First-principles data

Crystal & Space group & Method & Average Bader charge of Ca [e] & Average Bader charge of Ag [e] & Average Bader charge of In [e] \\
\hline
CaAgIn & Imm2 & r2SCAN & 1.40 & -0.83 & -0.56 \\